Calculated properties

klockmannite CuSe (P63/mmc)
functional: MACE-MPA-0 (a learned potential that was trained on PBE), at its own relaxed structure and not DFT's
volume of the unit cell (Z = 6): 247.0 Å³

hexagonal AuPt (P-6m2, hexagonal)
functional: PET-OMAD-S (machine-learned potential)
volume of the conventional unit cell (2 atoms): 31.97 Å³
volume per atom: 15.98 Å³

rhombohedral CaS₃Sb (R-3, rhombohedral)
functional: r2SCAN+D3(BJ)
conventional cell volume (hexagonal axes): 791.4 Å³
number of formula units Z: 6

Mo2O5 (I41/amd)
functional: r²SCAN
conventional cell volume: 359.8 Å³
number of formula units Z: 4

rhombohedral AsGa₃N₂ (R32, rhombohedral)
functional: r2SCAN+rVV10
unit cell volume (hexagonal axes): 735.3 Å³
number of formula units Z: 6

monoclinic CoGeLi₂O₄ (P2/m, monoclinic)
functional: rigid-ion Morse (force field)
unit-cell volume: 71.60 Å³
number of formula units Z: 1

cubic KRbTe (F-43m, cubic)
functional: rSCAN
unit-cell volume (Z = 4): 586.7 Å³

SrNiS3 (P63/mmc)
functional: AM05
volume of the conventional unit cell: 192.6 Å³
number of formula units Z: 2
volume per atom: 19.26 Å³

tetragonal IrRh (P4/mmm, tetragonal)
functional: r²SCAN
unit cell volume (2 atoms): 27.89 Å³
volume per atom: 13.95 Å³

tetragonal FePb₂ (I4/mcm, tetragonal)
functional: r²SCAN
unit cell volume (Z = 4): 275.2 Å³
volume per atom: 22.93 Å³

Lu3InSe6 (C2/m)
functional: r2SCAN+rVV10
volume of the conventional unit cell (Z = 2): 526.6 Å³

quadruple perovskite Cu₃Fe₄O₁₂Tb
functional: r2SCAN+U
unit-cell volume (40 atoms): 399.6 Å³

tetragonal Hf₂Li (I4/mmm, tetragonal)
functional: PET-OMat-S (machine-learned potential)
volume of the unit cell: 124.2 Å³
number of atoms in the cell: 6

MgHfO3 (R-3)
functional: r²SCAN
conventional cell volume (hexagonal axes, Z = 6): 342.6 Å³

Ba4SnPb3S8 (P1)
functional: GGA-PBE
unit cell volume: 503.8 Å³
number of formula units Z: 1

rhombohedral AsHSi (R3m, rhombohedral)
functional: rev-vdW-DF2
volume of the unit cell (hexagonal axes): 175.8 Å³
number of formula units Z: 3

triclinic H₁₁N₃₀ReSi₁₈ (P1, triclinic)
functional: r²SCAN
unit cell volume (60 atoms): 604.8 Å³

triclinic AgCdCuSe₂SiTe₂ (P1, triclinic)
functional: MACE-MPA-0 (machine-learned potential)
cell volume (Z = 1): 221.6 Å³

orthorhombic gallium(III) sulfide (Iba2, orthorhombic)
functional: r²SCAN
unit cell volume (40 atoms): 906.8 Å³
volume per atom: 22.67 Å³

rhombohedral Ge₃SnTe₄ (R3m, rhombohedral)
functional: r2SCAN+rVV10
cell volume (hexagonal axes): 691.4 Å³
number of formula units Z: 3
volume per atom: 28.81 Å³

InBr (Cmcm)
functional: PET-OMAD-S (machine-learned potential)
unit cell volume: 242.8 Å³
number of formula units Z: 4
volume per atom: 30.36 Å³

monoclinic Ge₄PdPt₂Ru (Pm, monoclinic)
functional: GGA-PBEsol
cell volume (Z = 1): 125.9 Å³

tetragonal Ag₂As₂CuFeO₈ (P-4, tetragonal)
functional: r²SCAN
unit cell volume (14 atoms): 196.1 Å³

NbSn3S8 (C2/m)
functional: optB88-vdW
cell volume (24 atoms): 551.9 Å³

tetragonal BaNiO₅PdY (P4mm, tetragonal)
functional: GGA-PBEsol
unit-cell volume (9 atoms): 113.6 Å³

trigonal CuGaS₄SrZn (P3₁, trigonal)
functional: r²SCAN
volume of the conventional unit cell (24 atoms): 511.0 Å³
volume per atom: 21.29 Å³

orthorhombic zirconium silicate (Pmn2₁, orthorhombic)
functional: mBEEF
volume of the conventional unit cell: 132.8 Å³
number of formula units Z: 2

YZr2N3 (P-3m1)
functional: r2SCAN+SOC
conventional cell volume (6 atoms): 76.62 Å³

monoclinic PbS₂Zn (Cm, monoclinic)
functional: GGA-PBEsol
unit-cell volume: 193.9 Å³
number of formula units Z: 2

B2 CuPd
functional: WC
unit cell volume: 25.96 Å³
number of atoms in the cell: 2

antifluorite lithium selenide
functional: r²SCAN
unit cell volume: 217.0 Å³
number of formula units Z: 4

MgLiF3 (Pm-3m)
functional: WC
volume of the unit cell (Z = 1): 59.05 Å³